Computed values

| crystal | symmetry | case | method | result |
|---|---|---|---|---|
| Y2SnBi | Cmcm | - | r2SCAN+rVV10 | energy above the convex hull 23 meV per atom; crystal binding energy relative to isolated atoms 4.67 eV/atom; DOS at the Fermi level 0.35 per eV per atom; Sommerfeld parameter γ from the bare DOS at E_F 3.28 mJ/(mol K²); volumetric mass density 7.18 g/cm³; formation energy E_f calculated with spin–orbit coupling (SOC) -0.986 eV/atom |
| CoHf3Si3 | C2/m, monoclinic | - | r2SCAN | energy above the convex hull 0.0 meV per atom; crystal binding energy relative to isolated atoms 6.25 eV/atom; DOS at the Fermi level 0.35 per eV per atom; Sommerfeld parameter γ from the bare DOS at E_F 5.88 mJ/(mol K²); volumetric mass density 10.15 g/cm³; formation energy E_f calculated with spin–orbit coupling (SOC) -0.847 eV/atom |
| Fe2VSi | Fm-3m | - | r2SCAN | phonon entropy S_ph(50 K) 2.0 J/(mol K); phonon entropy S_ph(100 K) 16.0 J/(mol K); phonon entropy S_ph(200 K) 55.2 J/(mol K); phonon entropy S_ph(298 K) 87.6 J/(mol K); phonon entropy S_ph(600 K) 152.4 J/(mol K); phonon entropy S_ph(1000 K) 202.4 J/(mol K) |
| Ni3Si2Zn | P6/mmm, hexagonal | element: Zn | r2SCAN, harmonic | upper edge divided by lower edge of the lowest-frequency gap in the r2SCAN phonon spectrum (set to 1 without a gap) 1.14; zero-point energy (r2SCAN) 42.9 meV per atom; r2SCAN phonon entropy S_ph(298 K) 158.4 J/(mol K); zinc phonon band centre ω_av (r2SCAN) 151 cm-1; mean force constant of Zn (r2SCAN) 107 N/m; r2SCAN rms vibrational amplitude of Zn per Cartesian direction at 0 K 0.0464 angstrom |
| Ge3Hf5P | P63/mcm, hexagonal | - | r2SCAN | energy above the convex hull 3 meV per atom; crystal binding energy relative to isolated atoms 6.11 eV/atom; DOS at the Fermi level 0.34 per eV per atom; Sommerfeld parameter γ from the bare DOS at E_F 7.20 mJ/(mol K²); volumetric mass density 11.69 g/cm³; formation energy E_f calculated with spin–orbit coupling (SOC) -0.909 eV/atom |
| MgNiCoF6 | P-31c | - | r2SCAN+U | constant-volume heat capacity at 50 K 21.6 J/(mol K); constant-volume heat capacity at 100 K 75.6 J/(mol K); constant-volume heat capacity at 200 K 153.9 J/(mol K); constant-volume heat capacity at 298 K 186.3 J/(mol K); constant-volume heat capacity at 600 K 214.2 J/(mol K); constant-volume heat capacity at 1000 K 220.5 J/(mol K) |
| In3IrPt2Y3 | P-62m, hexagonal | - | r2SCAN | energy above the convex hull 0.0 meV per atom; crystal binding energy relative to isolated atoms 5.25 eV/atom; DOS at the Fermi level 0.74 per eV per atom; Sommerfeld parameter γ from the bare DOS at E_F 15.66 mJ/(mol K²); volumetric mass density 10.19 g/cm³; formation energy E_f calculated with spin–orbit coupling (SOC) -1.012 eV/atom |
| Ba6InSr3 | P21/m, monoclinic | - | r2SCAN | energy above the convex hull 41 meV per atom; crystal binding energy relative to isolated atoms 2.11 eV/atom; DOS at the Fermi level 0.71 per eV per atom; Sommerfeld parameter γ from the bare DOS at E_F 16.8 mJ/(mol K²); volumetric mass density 3.39 g/cm³ |
| IrRhVZn | Pmm2, orthorhombic | - | r2SCAN | energy above the convex hull 56 meV per atom; crystal binding energy relative to isolated atoms 5.16 eV/atom; DOS at the Fermi level 0.47 per eV per atom; Sommerfeld parameter γ from the bare DOS at E_F 4.40 mJ/(mol K²); volumetric mass density 12.62 g/cm³; formation energy E_f calculated with spin–orbit coupling (SOC) -0.478 eV/atom |
| Hf4In3Mo | P4/mmm, tetragonal | - | r2SCAN | energy above the convex hull 58 meV per atom; crystal binding energy relative to isolated atoms 4.99 eV/atom; DOS at the Fermi level 0.69 per eV per atom; Sommerfeld parameter γ from the bare DOS at E_F 12.96 mJ/(mol K²); volumetric mass density 11.48 g/cm³; formation energy E_f calculated with spin–orbit coupling (SOC) -0.211 eV/atom |
| La2P4ScY | P2/m, monoclinic | - | r2SCAN | energy above the convex hull 55 meV per atom; crystal binding energy relative to isolated atoms 5.44 eV/atom; DOS at the Fermi level 0.07 per eV per atom; Sommerfeld parameter γ from the bare DOS at E_F 1.28 mJ/(mol K²); volumetric mass density 4.57 g/cm³ |
| Mg3N3W | Cmcm, orthorhombic | - | r2SCAN | energy above the convex hull 189 meV per atom; crystal binding energy relative to isolated atoms 4.69 eV/atom; DOS at the Fermi level 0.04 per eV per atom; Sommerfeld parameter γ from the bare DOS at E_F 0.63 mJ/(mol K²); volumetric mass density 6.17 g/cm³; formation energy E_f calculated with spin–orbit coupling (SOC) -0.760 eV/atom |
| MoV | Cmmm, orthorhombic | - | PET-OMAD-S (machine-learned potential) | lowest optical-branch frequency at the BZ center (negative for an imaginary mode) 227.1 cm-1; mean coefficient of linear thermal expansion at T = 300 K 6.348 ppm/K; thermodynamic Grüneisen parameter γ_th at 300 K 1.533; Cp (300 K) 46.12 J/(mol K); entropy (298.15 K) 53.72 J/(mol K) |
| C7H6N2S | P21/m | - | r2SCAN+rVV10 | constant-volume heat capacity at 50 K 34 J/(mol K); constant-volume heat capacity at 100 K 59 J/(mol K); constant-volume heat capacity at 200 K 101 J/(mol K); constant-volume heat capacity at 298 K 146 J/(mol K); constant-volume heat capacity at 600 K 248 J/(mol K); constant-volume heat capacity at 1000 K 314 J/(mol K) |
| Pd3Pt5 | R-3m, rhombohedral | - | PBEsol+DMFT | electronic specific heat coefficient 40.200 mJ/(mol K²) |
| B2Rh7Sr3 | R-3m, rhombohedral | - | r2SCAN | energy above the convex hull 15 meV per atom; crystal binding energy relative to isolated atoms 5.08 eV/atom; DOS at the Fermi level 0.60 per eV per atom; Sommerfeld parameter γ from the bare DOS at E_F 17.2 mJ/(mol K²); volumetric mass density 8.42 g/cm³ |